DFT results

| formula | space group | theory | remark | result |
|---|---|---|---|---|
| monoclinic Hf3Te4 | C2/m | r2SCAN+rVV10 | - | magnetic moment per formula unit 0.00 μB |
| rhombohedral PdAg3Cl8 | R-3m | r2SCAN+rVV10 | - | net moment per formula unit 1.00 μB |
| LiLu2O2N | P-3m1 | DFT-r2SCAN | - | total magnetic moment per formula unit 0.00 μB |
| trigonal V3HfS3Se5 | P3m1 | r2SCAN+D3(BJ) | another spin order may be lower | net magnetic moment 3.16 μB per formula unit |
| rock-salt SrPo | - | DFT-r2SCAN | - | net moment 0.00 μB/formula unit |
| tetragonal Co17Cu7O32 | P-4m2 | r2SCAN+U | - | net moment per formula unit 0.00 μB |
| tetragonal V2YDyO8 | I-4m2 | DFT-HSE06 | another spin order may be lower | total spin moment per formula unit 5.00 μB |
| PbSiF6 | C2/c | r2SCAN+rVV10 | - | magnetic moment 0.00 μB per formula unit |
| rhombohedral CeLi3Te3 | R-3 | r2SCAN+rVV10 | - | net moment 0.00 μB/formula unit |
| RbBe2UCl8 | R-3 | r2SCAN+U | - | net magnetisation per formula unit 3.0 μB |
| monoclinic Al3CuO5 | P21/c | DFT-r2SCAN | - | M_tot 0.00 μB per formula unit |
| trigonal AlNaP2S6 | P-31c | r2SCAN+rVV10 | - | magnetic moment per formula unit 0.00 μB |
| monoclinic Cr2OF3 | C2 | r2SCAN+U | - | magnetic moment 0.00 μB per formula unit |
| tetragonal Th2BiN2 | I4/mmm | DFT-r2SCAN | - | total spin moment per formula unit 0.00 μB |
| hexagonal Mo3Zr3SiP2 | P-62m | DFT-r2SCAN | - | total spin moment per formula unit 0.00 μB |
| Ni2FeSbO6 | R3 | DFT-HSE06 | - | net magnetic moment 5.0 μB/formula unit |